Computed values

crystal & space group & system & method & remark & highest phonon wavenumber at q = 0 (without LO–TO splitting) [cm⁻¹] \\
\hline
ScZr3 & P-6m2, No. 187 & - & PET-OMat-S (machine-learned potential) & without LO-TO splitting & 164 \\
Ir5Ga3 & Cmmm & - & MACE-MPA-0 (machine-learned potential) & without LO-TO splitting & 227 \\
CaZrO3 (calcium zirconate) & I4/mcm, No. 140 & - & DFT (r2SCAN) & has imaginary modes; without LO-TO splitting & 830 \\
TcC3O3Cl & I-43m, No. 217 & - & r2SCAN+rVV10 & without LO-TO splitting & 2117 \\
MgFeCr4O8 & Cm, No. 8 & - & r2SCAN+U & without LO-TO splitting & 683 \\
Ta3NbCo4Ge4 & P-43m, No. 215 & -0.5% uniaxial deformation along [110] & MACE-MPA-0+D3(BJ) (machine-learned potential) & without LO-TO splitting & 259 \\
Rb2TeS4 & P21/c, No. 14 & - & r2SCANh & without LO-TO splitting & 514 \\
Pb2ZnSnTe4 & R-3m, No. 166 & - & MACE-MPA-0 (machine-learned potential) & without LO-TO splitting & 134 \\
AgCr(SO4)2 & C2/m, No. 12 & - & r2SCAN+U & without LO-TO splitting & 1276 \\
SrLaAuS3 & Cmcm, No. 63 & - & DFT (r2SCAN) & has imaginary modes; without LO-TO splitting & 283 \\
MgHg2ZnTe4 & P3m1, No. 156 & shear strain of +2.25% between the [11-20] and [0001] directions & DFT (r2SCAN) & without LO-TO splitting & 262 \\
Zn2TiSnO6 & R3 & on the lattice of Zn2TiGeO6 & DFT (r2SCAN) & without LO-TO splitting & 820 \\
MgZn4S4Se & Imm2, No. 44 & - & PET-OMat-S (machine-learned potential) & without LO-TO splitting & 385 \\
CaRh2P2 & I4/mmm, No. 139 & - & DFT (r2SCAN) & without LO-TO splitting & 409 \\
SrAl2Sb2O7 & R32, No. 155 & - & DFT (r2SCAN) & without LO-TO splitting & 981 \\
Nb2SSeTe2 & P3m1, No. 156 & - & rev-vdW-DF2 & without LO-TO splitting & 319 \\
Ta3V2 & I4/mmm, No. 139 & - & DFT (r2SCAN) & without LO-TO splitting & 231 \\
TaNbGe & Fmmm & - & DFT-PBEsol & without LO-TO splitting & 306 \\
GaIn4AsP4 & R3m, No. 160 & - & PET-OMat-S (machine-learned potential) & without LO-TO splitting & 339 \\
Nb2Pt & P4/nmm, No. 129 & - & hybrid DFT (HSE06) & without LO-TO splitting & 255 \\
HfPd6Cd & P4/mmm & - & PET-OMat-S (machine-learned potential) & without LO-TO splitting & 187 \\
LuNiAs & P63/mmc & - & SevenNet-0 (machine-learned potential) & without LO-TO splitting & 271 \\
SnPbTi2O6 & P4mm, No. 99 & - & MACE-MPA-0+D3(BJ) (machine-learned potential) & without LO-TO splitting & 894 \\
Ba2HfBiO6 & P-1, No. 2 & - & MACE-MPA-0 (machine-learned potential) & doubtful; without LO-TO splitting & 677 \\